ZnCuYLa [#99] by MACE-MPA-0 (machine-learned potential) => atomic volume 23.8 Å3/atom
K2YO6I [Fm-3m], +3% biaxial strain in the (001) plane, other dimensions held by hybrid DFT (HSE06) => lowest zone-centre optic mode frequency (negative when imaginary) 117.8 cm-1